Computed values

formula & symmetry & method & remark & result \\
\hline
CsKPdH4 & I-4m2 & HSE06 & - & cell volume V (Z = 2) 315.8 Å³ \\
CoSbTe3 & Pnma & r²SCAN+rVV10 & - & cell volume V (20 atoms) 524.8 Å³ \\
Lu₂ZnHfO₆ & Cmc2₁ & r²SCANh & - & cell volume V (40 atoms) 476.8 Å³; volume per atom 11.92 Å³ \\
ordered In₀.₅Ga₁.₅O₃ & R3 & r2SCAN & - & cell volume V (hexagonal axes, 30 atoms) 310.4 Å³; volume per atom 10.35 Å³ \\
rock salt TiN & - & LDA & - & cell volume V (8 atoms) 72.62 Å³ \\
CsTiCl4 & Cmcm & r²SCAN+U+rVV10 & - & cell volume V (Z = 4) 739.4 Å³ \\
ilmenite-type MgGeO3 & R-3 & r²SCANh & - & cell volume V (hexagonal axes, Z = 6) 288.0 Å³ \\
ordered Ge₀.₅Sn₀.₅HfC & I4̄m2 & PET-MAD-S 1.6 (machine-learned potential) & doubtful: it relaxed to a cell whose proportions differ from the given one's by over 8% & cell volume V 227.7 Å³; number of atoms in the cell 12 \\
RbSrLaWO₆ & F4̄3m & MACE-MPA-0 (machine-learned potential) & - & cell volume V 647.3 Å³; number of formula units Z 4 \\
Ru₃Pt & Immm & PET-OMat-S (machine-learned potential) & - & cell volume V (8 atoms) 118.4 Å³ \\
Cu₃Ge & Pm3̄m & r2SCAN & - & cell volume V 49.57 Å³; number of atoms in the cell 4 \\
Ca₂Ir₃Al₉ & Cmcm & r2SCAN & - & cell volume V 943.6 Å³; number of atoms in the cell 56 \\
CsY₁₈Au₃₈ & Fmm2 & r2SCAN & - & cell volume V (228 atoms) 5041 Å³; volume per atom 22.11 Å³ \\
Ga₂Se₂Te & I4₁md & HSEsol & - & cell volume V 561.5 Å³; number of atoms in the cell 20; volume per atom 28.07 Å³ \\
Ti₃GeO₈ & C222 & PBEsol & - & cell volume V (24 atoms) 268.8 Å³ \\
Tl2NiMnO6 & R-3 & r²SCAN+U & - & cell volume V (hexagonal axes) 332.4 Å³; number of formula units Z 3 \\
Ti₅Ge₂Si₃ & P2/m & MACE-MPA-0 (machine-learned potential) & - & cell volume V 148.2 Å³; number of formula units Z 1 \\
CaPb2S3 & P-3m1 & PBEsol & - & cell volume V (Z = 1) 148.5 Å³ \\
Cs₂SbF₅ & Cmcm & r2SCAN & - & cell volume V (Z = 4) 682.2 Å³ \\
Ta₃WC₄ & C2/m & MACE-MPA-0 (machine-learned potential) & - & cell volume V 176.1 Å³; number of atoms in the cell 16; volume per atom 11.01 Å³ \\
Ag2ThBr6 & P-31m & rVV10 & - & cell volume V (9 atoms) 277.3 Å³; volume per atom 30.81 Å³ \\
S & P3₂21 & PET-OMAD-S+D3(BJ) (machine-learned potential) & doubtful: it relaxed to a cell whose proportions differ from the given one's by over 8% & cell volume V 60.88 Å³; number of atoms in the cell 3; volume per atom 20.29 Å³ \\
HfTaB4 & Pmmm & mBEEF & - & cell volume V (Z = 1) 55.74 Å³; volume per atom 9.290 Å³ \\
CsBC & P6̄m2 & r2SCAN & - & cell volume V 45.61 Å³; number of atoms in the cell 3 \\